First-principles data

r2SCAN+rVV10 predicts that Ba3O2 (barium oxide) (P4/nmm) has a cell volume V (Z = 2) of 272.2 Å³.
PBEsol predicts that BaMoSe4 (barium molybdenum selenide) (I41/a) has a cell volume V of 737.6 Å³, a number of formula units Z of 4 and a volume per atom of 30.73 Å³.
SOGGA gives barium digermanide (Cmmm) a cell volume V of 160.4 Å³ and a number of formula units Z of 2.
r2SCAN predicts that Ca3Ag3AsP2 (P-62m) has a cell volume V (Z = 1) of 183.6 Å³.